1. Ag4In5 (C2/m), (100) surface, 10.0 Å film: v2-sregTM (remark: doubtful) DOS near EF (about ±0.2 eV) 0.387 states/eV per atom
2. C5H13NO7 (P21, monoclinic): r²SCAN+rVV10 enthalpy of formation -0.74 eV/atom
3. Cr1 In1 O6 Sr3 (R-3c, rhombohedral), at a temperature of 300 K: r²SCAN+U lattice heat conductivity 5.6 W m-1 K-1, lattice thermal conductivity κl in the absence of isotopic disorder 5.6 W m-1 K-1, lattice thermal conductivity at a crystallite size of 100 nm 3.9 W m-1 K-1, phonon thermal diffusivity 2.3 mm²/s, volumetric heat capacity at constant volume 2.49 MJ/(m³ K), anharmonic phonon linewidth as a percentage of phonon frequency (weighted by heat capacity) 1.9
4. Be1 Li1 P1 (P4/nmm, tetragonal), point defect Be(i): DFT-HSE06 (remark: further charges may be stable) (2+/-) thermodynamic transition level above the valence band edge 1.36 eV, (2+/-) thermodynamic transition level below the conduction band edge 0.41 eV
5. B1 O9 Tb3 W1 (P63, hexagonal), point defect N(O), 6c site (0.13, 0.62, 0.22), most favorable growth conditions for this defect: r²SCAN with HSE06 band edges formation energy (charge +3, Fermi level at VBM) -1.41 eV, formation energy (charge +2, Fermi level at VBM) -0.85 eV, formation energy (charge +1, Fermi level at VBM) 0.87 eV, formation energy (charge 0, Fermi level at VBM) 2.71 eV, formation energy (charge -1, Fermi level at VBM) 4.68 eV
6. Cu1 In3 Sr4 (Pmm2, orthorhombic): DFT-r2SCAN Fermi-level density of states 0.58 per eV per atom
7. Tl2CaGeBr6 (R3): r²SCAN+rVV10 hull distance 55 meV per atom, cohesive energy Ec 3.20 eV/atom, density 5.07 g/cc, SOC-corrected formation energy -1.174 eV/atom
8. Cd2 Se3 Te1 Zn2 (C2, monoclinic), -1% biaxial strain parallel to (001): DFT-r2SCAN CBM effective mass 0.11 m0
9. C3 Ge3 Si8 Sn2 (Pm, monoclinic): DFT-r2SCAN density 4.146 g/cc, mean distance to the closest neighbouring atom 2.144 Å, lattice parameter a 6.452 Å, lattice constant b 3.662 Å, length of lattice vector c 12.31 Å, conventional unit cell angle β 99.60 degrees
10. Ag1 Mg2 Sr1 (001) (Cmcm, orthorhombic), 16.9-Å-thick slab: WC DOS near EF (about ±0.2 eV) 0.561 states/eV per atom
11. Fe2 La7 Li2 Na1 O16 (Cm, monoclinic), temperature: 300: Boltzmann equation in r²SCAN average phonon linewidth-to-frequency ratio at room temperature from the Boltzmann transport equation with r2SCAN 9.20 %
12. Hf3 N1 Zn1 (C2/m, monoclinic): DFT-r2SCAN atomic volume 16.5 Å^3/atom
13. Ac1 La1 O2 Te1 (P3m1, trigonal): r²SCAN+rVV10 enthalpy of formation -3.20 eV/atom
14. Sc3Pt3Zn (Cmcm): DFT-r2SCAN mean Bader basin volume V_Bader of Sc 11.1 Å³, mean Bader basin volume V_Bader of Pt 27.0 Å³, mean Bader basin volume V_Bader of Zn 14.6 Å³
15. Co3 Mo1 N4 (P-43m, cubic): DFT-r2SCAN highest magnetic moment on any atom 1.72 μ_B, saturation magnetization 0.00 T, absolute spin polarisation at the Fermi level 0.00 %, energetic preference for ferromagnetism over the lowest-lying alternative ordering -118.8 meV per magnetic atom
16. CaLaAu2 (Fm-3m): DFT-r2SCAN lanthanum 5d occupation number per atom 2.6, occupied La 5d band center relative to the Fermi level -2.37 eV, lanthanum 4f occupation number per atom 0.2, occupied La 4f band center relative to the Fermi level -2.52 eV, gold 5d occupation number per atom 9.7, occupied Au 5d band center relative to the Fermi level -4.80 eV